Computed values

With DFT (r2SCAN), we obtain for hexagonal HfAg₂F₆ (space group No. 189) (remark: signs depend on the cell's orientation) an ionic contribution to the clamped EO tensor element r11 of 1.06 pm/V.
Calculations on orthorhombic MgGeN₂ (space group No. 33) with DFT (r2SCAN) (remark: signs depend on the cell's orientation) yield an ionic contribution to the clamped EO tensor element r33 of 1.14 pm/V, an ionic contribution to the clamped EO tensor element r23 of -0.64 pm/V, an ionic contribution to the clamped EO tensor element r13 of -0.57 pm/V, an ionic contribution to the clamped EO tensor element r51 of -0.47 pm/V and an ionic contribution to the clamped EO tensor element r42 of -0.41 pm/V.
Calculations on 3R-MoSeS (space group R3m) with r2SCAN and r2SCAN+rVV10 (remark: signs depend on the cell's orientation) yield an ionic contribution to the clamped EO tensor element r33 of 0.55 pm/V, an ionic contribution to the clamped EO tensor element r51 of 0.07 pm/V, an ionic contribution to the clamped EO tensor element r13 of 0.07 pm/V and an ionic contribution to the clamped EO tensor element r22 of 0.10 pm/V.
With DFT (r2SCAN), we obtain for triclinic Al₂CaSi₆O₁₆ (space group No. 1) (remark: signs depend on the cell's orientation) an ionic contribution to the clamped EO tensor element r22 of -0.84 pm/V, an ionic contribution to the clamped EO tensor element r31 of -0.68 pm/V, an ionic contribution to the clamped EO tensor element r32 of -0.53 pm/V, an ionic contribution to the clamped EO tensor element r13 of 0.36 pm/V, an ionic contribution to the clamped EO tensor element r41 of 0.20 pm/V and an ionic contribution to the clamped EO tensor element r51 of 0.15 pm/V.
Calculations on trigonal Sr₃Ga₃Ge₂NbO₁₄ (space group No. 150) with DFT (r2SCAN) (remark: signs depend on the cell's orientation) yield an ionic contribution to the clamped EO tensor element r11 of 0.19 pm/V and an ionic contribution to the clamped EO tensor element r41 of 0.13 pm/V.
Calculations on gamma-AgI with r2SCAN and r2SCAN+rVV10 (remark: signs depend on the cell's orientation) yield an ionic contribution to the clamped EO tensor element r41 of -3.21 pm/V.
With r2SCAN and r2SCAN+rVV10, we obtain for tetragonal ordered Mg₀.₂₅Hg₀.₅Cd₀.₂₅S (space group No. 121) (remark: signs depend on the cell's orientation) an ionic contribution to the clamped EO tensor element r41 of -6.47 pm/V and an ionic contribution to the clamped EO tensor element r63 of -2.79 pm/V.
With DFT (r2SCAN), we obtain for hexagonal Nd₃NaGeS₇ (space group No. 173) (remark: signs depend on the cell's orientation) an ionic contribution to the clamped EO tensor element r33 of -1.12 pm/V, an ionic contribution to the clamped EO tensor element r13 of 1.20 pm/V, an ionic contribution to the clamped EO tensor element r51 of 0.15 pm/V and an ionic contribution to the clamped EO tensor element r41 of -0.14 pm/V.
Calculations on monoclinic CdAg₂SiTeSe₃ (space group No. 8) with r2SCAN and r2SCAN+rVV10 (remark: signs depend on the cell's orientation) yield an ionic contribution to the clamped EO tensor element r13 of -0.91 pm/V, an ionic contribution to the clamped EO tensor element r51 of -0.72 pm/V, an ionic contribution to the clamped EO tensor element r11 of -0.35 pm/V, an ionic contribution to the clamped EO tensor element r23 of 1.28 pm/V, an ionic contribution to the clamped EO tensor element r42 of 0.96 pm/V and an ionic contribution to the clamped EO tensor element r53 of 0.20 pm/V.
Calculations on crawfordite (Na₃SrCO₇P) with DFT (r2SCAN) (remark: signs depend on the cell's orientation) yield an ionic contribution to the clamped EO tensor element r22 of 1.46 pm/V, an ionic contribution to the clamped EO tensor element r41 of -0.47 pm/V, an ionic contribution to the clamped EO tensor element r32 of 0.21 pm/V, an ionic contribution to the clamped EO tensor element r61 of -0.51 pm/V, an ionic contribution to the clamped EO tensor element r63 of -0.32 pm/V and an ionic contribution to the clamped EO tensor element r52 of 0.25 pm/V.
Calculations on monoclinic TaMgLaSrO₆ (space group No. 7) with DFT (r2SCAN) (remark: signs depend on the cell's orientation) yield an ionic contribution to the clamped EO tensor element r42 of -3.82 pm/V, an ionic contribution to the clamped EO tensor element r23 of -3.69 pm/V, an ionic contribution to the clamped EO tensor element r13 of 3.02 pm/V, an ionic contribution to the clamped EO tensor element r51 of 2.52 pm/V, an ionic contribution to the clamped EO tensor element r11 of -1.38 pm/V and an ionic contribution to the clamped EO tensor element r31 of 1.16 pm/V.
Calculations on Ag3NbSe4 (space group P-43m) with r2SCAN and r2SCAN+rVV10 (remark: signs depend on the cell's orientation) yield an ionic contribution to the clamped EO tensor element r41 of -0.14 pm/V.